crystal & functional & remark & result \\
\hline
tetragonal MnPt(101) on orthorhombic Zn$_{2}$PN$_{3}$(100) & r²SCAN+rVV10 & this method failed a lab check: work of separation & interface separation energy 1.71 J/m2 \\
rhombohedral InSe(0001) on orthorhombic ScAlN$_{2}$(010) [wurtzite (10-10)] & r²SCAN+rVV10 & - & interface separation energy 0.63 J/m2; smallest cross-interface atomic separation 3.04 Å; interface dipole 0.62 eV \\